First-principles data

Within r²SCAN+U, KVP4O12 (#12) is found to have a unit cell volume of 1066 Å³ and a number of atoms in the cell of 72.
K2Mg2Si2O7 (#162) was studied in SCAN, where its unit cell volume equals 145.8 Å³, its number of formula units Z equals 1 and its volume per atom equals 11.21 Å³.
Within PET-OMat-S (machine-learned potential), Ti5Ag3Ga2 (#156) is found to have a unit cell volume (Z = 1) of 172.2 Å³.
Within r2SCAN meta-GGA, ZrTe2O8 (#15) is found to have a unit cell volume (Z = 4) of 578.2 Å³.
ZrSn2SSe5 (P3m1) was studied in r²SCAN+rVV10, where its unit cell volume equals 230.8 Å³ and its number of atoms in the cell equals 9.
SnSiO4 (#216) was studied in r2SCAN meta-GGA, where its unit cell volume equals 532.9 Å³ and its number of formula units Z equals 4.
Within r2SCAN meta-GGA, ZrAsP (#129) is found to have a unit cell volume of 107.3 Å³ and a number of formula units Z of 2.
Within r2SCAN meta-GGA, Sn4SSe3 (#47) is found to have a unit cell volume of 212.6 Å³, a number of formula units Z of 1 and a volume per atom of 26.57 Å³.
Within r²SCAN+U, Rb2VF6 (#71) is found to have a unit cell volume (18 atoms) of 310.0 Å³ and a volume per atom of 17.22 Å³.
pyrochlore La2Hf2O7 (Fd-3m) was studied in r2SCAN meta-GGA, where its unit cell volume equals 1249 Å³ and its number of atoms in the cell equals 88.
CaNbO3 (#74) was studied in r2SCAN meta-GGA, where its unit cell volume (20 atoms) equals 246.8 Å³.
TaNb3Co2Si4 (Cm) was studied in PET-OMat-S (machine-learned potential), where its unit cell volume (20 atoms) equals 285.2 Å³ and its volume per atom equals 14.26 Å³.
Within GGA-PBEsol, ThRh2Si2 (I4/mmm) is found to have a unit cell volume (10 atoms) of 167.2 Å³ and a volume per atom of 16.72 Å³.
ordered LaZn0.25Cd0.5Hg0.25Si (#5) was studied in PET-MAD-S 1.6 (machine-learned potential), where its unit cell volume (24 atoms) equals 585.5 Å³ and its volume per atom equals 24.39 Å³.
MoPt5 (#8) was studied in MEAM (force field), where its unit cell volume (12 atoms) equals 179.3 Å³.
Within DFT-LDA, PbCdTe2 (#166) is found to have a unit cell volume (hexagonal axes) of 349.3 Å³, a number of formula units Z of 3 and a volume per atom of 29.11 Å³.
Ta3Sb5O16 (P-1) was studied in r2SCAN meta-GGA, where its unit cell volume equals 324.0 Å³ and its number of formula units Z equals 1.
Within r2SCAN meta-GGA, ZrWRe (#74) is found to have a unit cell volume of 215.3 Å³, a number of formula units Z of 4 and a volume per atom of 17.94 Å³.
Within AM05, BaGeSi (P-6m2) is found to have a unit cell volume of 77.34 Å³, a number of formula units Z of 1 and a volume per atom of 25.78 Å³.
Within SevenNet-0 (machine-learned potential), ZrCu2Cd (#225) is found to have a unit cell volume (Z = 4) of 263.2 Å³.
Within r2SCAN meta-GGA, Ba4InTaO8 (Cmmm) is found to have a unit cell volume of 463.7 Å³ and a number of formula units Z of 2.
Na2O (#224) was studied in PBEsol+D3, where its unit cell volume (6 atoms) equals 123.1 Å³ and its volume per atom equals 20.52 Å³.
corundum-type Ti2O3 (R-3c) was studied in vdW-DF2, where its unit cell volume (hexagonal axes, Z = 6) equals 330.6 Å³ and its volume per atom equals 11.02 Å³.
Within DFT-LDA, CaAgZn2 (#160) is found to have a unit cell volume (hexagonal axes) of 231.4 Å³ and a number of atoms in the cell of 12.